{"compound": "orthorhombic AsMgSbSn", "space_group": "I2_12_12_1, #24", "system": "(001) face", "method": "DFT-r2SCAN", "surface ionization potential [eV]": 5.06}
{"compound": "monoclinic Br3NNdY", "space_group": "C2/m, #12", "method": "DFT-HSE06", "remark": "4f levels left out", "computed band gap Eg [eV]": 2.79}
{"compound": "tetragonal Hf2Pt4Sb4Zr", "space_group": "I-42m, #121", "system": "H_i, in the growth that favours it most", "method": "r²SCAN with HSE06 band edges", "defect formation energy E^f for a mid-gap Fermi level [eV]": 1.43}
{"compound": "orthorhombic In2MnPd5", "space_group": "Fmmm, #69", "method": "DFT-r2SCAN", "remark": "metallic, and in good metals electrons carry most of the heat", "Pugh's ductility index (B/G)": 3.30, "longitudinal sound velocity vL [km/s]": 4.41, "sound velocity vT (shear mode) [km/s]": 2.05, "mean sound velocity vm [km/s]": 2.31, "T_Debye [K]": 272, "lower limit of lattice thermal conductivity [W/m-K]": 0.74}
{"compound": "rhombohedral ordered Sn0.4Si0.6", "space_group": "R3m, #160", "method": "PET-OMat-S (machine-learned potential)", "mean atomic volume [Å³ per atom]": 26.3}
{"compound": "monoclinic tungsten diphosphide", "system": "P_i×, 36-atom cell", "method": "DFT-r2SCAN", "greatest distance moved by any host atom [angstrom]": 0.924}
{"compound": "CeTe2Se", "space_group": "Cmcm", "method": "r²SCAN+rVV10", "computed band-gap energy (incl. SOC) [eV]": 0.00}
{"compound": "tetragonal CMgRuY2", "space_group": "P4/mmm, #123", "method": "DFT-r2SCAN", "interband contribution to ε2 at 0.5 eV": 18, "interband contribution to ε2 at 0.75 eV": 27, "interband contribution to ε2 at 1 eV": 24, "interband contribution to ε2 at 1.25 eV": 19, "interband contribution to ε2 at 1.5 eV": 22, "interband contribution to ε2 at 2 eV": 20}
{"compound": "hexagonal BCu2Ir3Mg3", "space_group": "P-62m, #189", "method": "DFT-r2SCAN", "plasma frequency [eV]": 4.11, "√⟨v_F²⟩ [×10⁵ m/s]": 4.77, "resistivity–mean free path product (ρλ) [×10⁻¹⁶ Ω m²]": 15.4, "smallest intraband plasma frequency [eV]": 3.58, "maximum plasma frequency [eV]": 4.99, "figure of merit ρλ along the optimal transport axis [×10⁻¹⁶ Ω m²]": 9.45}
{"compound": "film of cubic PbTe (100) on tetragonal PtS (101)", "method": "r²SCAN+rVV10 with HSE06 band edges", "valence band step from the substrate to the film [eV]": 0.469}
{"compound": "Hf2ZrCu", "space_group": "P4/mmm", "method": "DFT-r2SCAN", "CIE 1976 lightness": 81, "CIELAB a* (+ red, − green)": 1, "colour coordinate b*": 4, "colour coordinate C* (CIELAB)": 4}
{"compound": "monoclinic Bi2CuO6Sb", "space_group": "P2_1/c, #14", "system": "Sn_Bi", "method": "DFT-HSE06", "E(+1/−1) - E_VBM [eV]": 1.41, "E_CBM - E(+1/−1) [eV]": 1.46}
{"compound": "tetragonal Ga2Ir2MgMnTi2", "space_group": "P-4m2, #115", "method": "DFT-r2SCAN", "Ti 3d orbital occupancy per atom": 3.0, "normalized first moment of the occupied Ti 3d projected density of states about EF [eV]": -2.40, "Mn 3d orbital occupancy per atom": 5.6, "normalized first moment of the occupied Mn 3d projected density of states about EF [eV]": -3.34, "Ir 5d orbital occupancy per atom": 8.0, "normalized first moment of the occupied Ir 5d projected density of states about EF [eV]": -3.51}
{"compound": "tetragonal TiS2 (titanium disulphide)", "space_group": "P4_2/mnm, #136", "method": "PET-OMAD-S (machine-learned potential)", "softest optical mode frequency at q = 0 (negative if unstable) [1/cm]": 54.13}
{"compound": "tetragonal PdRh2V", "space_group": "P4/mmm, #123", "method": "DFT-r2SCAN", "spectral width of the indefinite-permittivity range [eV]": 0.00, "mean imaginary part of the interband dielectric function from 800 to 2500 nm": 70}
{"compound": "LaCO", "space_group": "C2/m", "method": "DFT-r2SCAN", "Fröhlich α (electrons)": 4.09, "Eb (electron polaron) [meV]": 249, "hole–LO-phonon Fröhlich coupling αh": 4.28, "h⁺ polaron binding energy [meV]": 263, "averaged LO-phonon energy ELO [meV]": 58}
{"compound": "Y3Ni2Ge4", "space_group": "C2/m", "method": "DFT-r2SCAN", "CIE 1976 lightness": 69, "CIELAB a* (+ red, − green)": 7, "colour coordinate b*": 2, "colour coordinate C* (CIELAB)": 7}
{"compound": "rhombohedral AgInO2 (01-12) with a cubic NaF (100) overlayer", "method": "r²SCAN+rVV10", "ideal work of separation [J/m2]": 0.853, "d_min (film–substrate) [angstrom]": 2.19, "dipole-induced potential shift at the interface [eV]": -1.62}
{"compound": "orthorhombic As2Rb3Tl3", "space_group": "Cmcm, #63", "method": "r²SCAN+rVV10", "E_f [eV atom⁻¹]": -0.36}
{"compound": "2H-TaSe2", "space_group": "P63/mmc", "method": "r²SCAN+rVV10", "pressure derivative of the band gap [meV/GPa]": -39.8, "computed slope of Eg versus the natural logarithm of volume [eV]": 1.46, "computed dE_g^dir/d ln V [eV]": 1.25, "logarithmic volume derivative of the magnetic moment": 0.46, "hydrostatic bulk modulus [GPa]": 36.8, "experiment": "TaSe2 (phase not stated): bulk modulus = 44 GPa"}
{"compound": "Sr2Bi2O7", "space_group": "Imma", "system": "interstitial O", "method": "r²SCAN with HSE06 band edges", "E(+2/+1) - E_VBM [eV]": 0.29, "E_CBM - E(+2/+1) [eV]": 1.38, "E(+1/0) - E_VBM [eV]": 1.03, "E_CBM - E(+1/0) [eV]": 0.64}
{"compound": "CaYPd5Si2", "space_group": "P4/mmm", "method": "DFT-r2SCAN", "electric field gradient Vzz at Ca [×10²¹ V/m²]": 0.43, "EFG asymmetry parameter η at the Ca site": 0.00, "absolute value of eQV_zz/h at the calcium nucleus [MHz]": 0.424, "highest Ca NQR frequency [MHz]": 0.091, "electric field gradient Vzz at Y [×10²¹ V/m²]": -3.90, "EFG asymmetry parameter η at the Y site": 0.00}
{"compound": "a-Ti0.9B0.1O1.95/GaN heterojunction", "method": "dielectric-dependent PBE0", "remark": "a learned potential made the glass", "computed energy gap of the insulator [eV]": 4.667}
{"compound": "cubic ordered In0.75Al0.25P", "space_group": "P-43m, #215", "system": "In_Al, in the growth that favours it most", "method": "r²SCAN with HSE06 band edges", "ΔEf(q = 0) with the Fermi energy at the VBM [eV]": -0.07}
{"compound": "hexagonal Ca10O25P6", "space_group": "P-6, #174", "method": "DFT-r2SCAN", "remark": "has imaginary modes", "most negative vibrational frequency of the lattice [1/cm]": -61, "highest phonon frequency ω_max [1/cm]": 1137}
{"compound": "TlAg5Te4", "space_group": "Immm", "method": "r²SCAN+rVV10", "C_abs/V of a small sphere in water (400–700 nm) [μm²/μm³]": 12, "C_abs/V of a small sphere in water (700–1350 nm) [μm²/μm³]": 11}
{"compound": "CuHg2AlS4", "space_group": "I-4", "system": "Mg on Cu's site", "method": "DFT-HSE06", "E(+1/0) - E_VBM [eV]": 1.33, "E_CBM - E(+1/0) [eV]": 0.00}
{"compound": "cubic AgBa2BiO6", "space_group": "Fm-3m, #225", "method": "DFT-r2SCAN", "shortest Bi–O distance [angstrom]": 2.10, "shortest Ag–O distance [angstrom]": 2.11, "shortest Ba–O distance [angstrom]": 2.98}
{"compound": "Na2TlAgF6", "space_group": "R3", "method": "r²SCAN with spin–orbit coupling", "spin-orbit-induced spin splitting in the valence band [meV]": 12, "valence-band spin-splitting strength αv [eV Å]": 0.08, "spin-splitting energy ΔE (CB) [meV]": 0.00}
{"compound": "Tl2CdSnSe4", "space_group": "I-42m", "method": "r²SCAN+rVV10", "effective hole mass parallel to the ab plane [m0]": 0.37, "hole effective mass along the c axis [m0]": 1.6}
{"compound": "monoclinic SiC (carborundum)", "space_group": "C2/m, #12", "method": "DFT-r2SCAN", "softest optical mode frequency at q = 0 (negative if unstable) [1/cm]": 229.9}
{"compound": "perovskite H3LiNi", "system": "O_H, 1 in 24", "method": "DFT (LDA)", "density of states N(E) averaged over approximately EF ± 0.4 eV [states/eV per atom]": 0.160}